DFT results

Se₃TeY₄ (P6₃/mmc, hexagonal) / r²SCAN+rVV10 / 4d-projected local density of states at the Fermi level per eV per yttrium atom: 0.64 / 5s-projected local density of states at the Fermi level per eV per tellurium atom: 0.006 / 5p-projected local density of states at the Fermi level per eV per tellurium atom: 0.048 / 4p-projected local density of states at the Fermi level per eV per selenium atom: 0.047
BiGa₃In₂ (C2/m, monoclinic) / DFT-r2SCAN / 5s-projected local density of states at the Fermi level per eV per indium atom: 0.13 / 5p-projected local density of states at the Fermi level per eV per indium atom: 0.26 / 4s-projected local density of states at the Fermi level per eV per gallium atom: 0.054 / 4p-projected local density of states at the Fermi level per eV per gallium atom: 0.27 / 6s-projected local density of states at the Fermi level per eV per bismuth atom: 0.037 / 6p-projected local density of states at the Fermi level per eV per bismuth atom: 0.43